First-principles data

BaZn2Al3 (P6/mmm, no. 191)
functional: DFT-PBEsol
unit-cell volume: 121.5 Å³
number of formula units Z: 1
volume per atom: 20.26 Å³

K2NaSbCl6 (Fm-3m, no. 225)
functional: PET-OMat-S (machine-learned potential)
unit-cell volume (40 atoms): 1252 Å³

Ta2PtAl3 (P3m1, no. 156)
functional: DFT-r2SCAN
unit-cell volume: 98.60 Å³
number of formula units Z: 1
volume per atom: 16.43 Å³

ScZrRu2 (I4/mmm, no. 139)
functional: r2SCAN+rVV10
unit-cell volume (Z = 2): 132.8 Å³